Simulation summary

When an orthorhombic MoPt2SiGe2(010) slab (Pmc21) (film thickness 9.3 Å) is calculated with PBEsol+DMFT, the electronic specific heat coefficient is 8.598 mJ/(mol K²).

We ran r2SCAN, harmonic, at constant volume on orthorhombic CsNaSnF6 (Pbcn) and found that its C_V(298 K) from r2SCAN harmonic phonons is 194.4 J/(mol K).

We ran r²SCAN on tetragonal Y5Pd2Sn (I4/mcm) and found that its distance to the convex hull is 17 meV per atom, its E_coh is 4.75 eV atom⁻¹, its DOS at E_F is 0.90 per eV per atom, its γ_bare is 16.96 mJ/(mol K²), its theoretical density is 6.22 g/cc and its energy of formation including the spin-orbit interaction is -0.739 eV atom⁻¹.

When monoclinic Hf4Zn2Al5 (P2/m) is calculated with r²SCAN, the distance to the convex hull is 112 meV per atom, the E_coh is 4.58 eV atom⁻¹, the DOS at E_F is 0.41 per eV per atom, the γ_bare is 10.8 mJ/(mol K²), the theoretical density is 8.33 g/cc and the energy of formation including the spin-orbit interaction is -0.367 eV atom⁻¹.

When trigonal TaSi2C3 (P3m1) is calculated with PET-OMAD-S (machine-learned potential), the minimum optical phonon frequency ω_min at the Γ point (imaginary modes negative) is 94.21 cm^-1, the mean linear thermal expansivity at room temperature is 2.284 ×10⁻⁶ K⁻¹, the mean Gruneisen parameter ⟨γ⟩ (300 K) is 0.612, the C_p at room temperature is 95.88 J/(mol K) and the S(298.15 K) is 82.74 J/(mol K).

We ran r²SCAN on Pd3Au2 (P21/m) and found that its distance to the convex hull is 34 meV per atom, its E_coh is 3.88 eV atom⁻¹, its DOS at E_F is 1.13 per eV per atom, its γ_bare is 13.30 mJ/(mol K²), its theoretical density is 14.8 g/cc and its energy of formation including the spin-orbit interaction is -0.065 eV atom⁻¹.

We ran harmonic phonons (r2SCAN, with PBEsol+U's Born charges) on Li2NiIn2O5 (C2/c) and found that its band-edge frequency ratio f_upper/f_lower of the first phononic bandgap calculated with r2SCAN (1 if no gap exists) is 1, its ZPVE (r²SCAN) is 58.2 meV per atom, its S_vib(298 K, r2SCAN) is 204 J/(mol K), its C_V(298 K) from r2SCAN harmonic phonons is 203 J/(mol K) and its harmonic vibrational heat capacity per unit volume at 298 K calculated with r2SCAN is 3.26 MJ/(m³·K).

When antiperovskite Sc3TlC is calculated with PET-OMAD-S (machine-learned potential), the minimum optical phonon frequency ω_min at the Γ point (imaginary modes negative) is 117.8 cm^-1, the mean linear thermal expansivity at room temperature is 7.884 ×10⁻⁶ K⁻¹, the mean Gruneisen parameter ⟨γ⟩ (300 K) is 1.179, the C_p at room temperature is 110.20 J/(mol K) and the S(298.15 K) is 141.15 J/(mol K).